r2SCAN predicts that C14 ZrV₂ has a formation energy of 0.05 eV per atom.